Simulation summary

At the r2SCAN, against HSE06's band edges level, a substitutional cobalt impurity at the tin site in SnS2 [Fd-3m] shows an acceptor ionization energy of 0.96 eV and an energy separation between the deepest defect level and the nearest band edge of 0.96 eV.

According to r2SCAN, against HSE06's band edges, a substitutional arsenic impurity at the oxygen site in cuprite Cu2O has an acceptor ionization energy of 1.39 eV and an energy separation between the deepest defect level and the nearest band edge of 0.82 eV.

According to r2SCAN, against HSE06's band edges, a substitutional rubidium impurity at the barium site in BaCa2O3 [P-3m1] has an acceptor ionization energy of 0.64 eV and an energy separation between the deepest defect level and the nearest band edge of 0.64 eV.

According to a hydrogen-like model (on r2SCAN+rVV10's band mass), Pb on Sb's site in Sb2Te3 [R-3m] (remark: a hydrogen-like estimate) has an acceptor ionization energy of 0.00 eV and an energy separation between the deepest defect level and the nearest band edge of 0.00 eV.

At the a hydrogen-like model (on r2SCAN+rVV10's band mass) level, Cu on Ge's site in orthorhombic GeS [Pnma] (remark: a hydrogen-like estimate) shows an acceptor ionization energy of 0.05 eV.

At the a hydrogen-like model (on r2SCAN's band mass) level, P on Se's site in Be4Te3Se [P-4m2] (remark: a hydrogen-like estimate) shows an acceptor ionization energy of 0.10 eV and an energy separation between the deepest defect level and the nearest band edge of 0.10 eV.

According to r2SCAN, against HSE06's band edges, a silver antisite on the zinc site in AgZn3GaS5 [P1] has an acceptor ionization energy of 0.66 eV and an energy separation between the deepest defect level and the nearest band edge of 0.66 eV.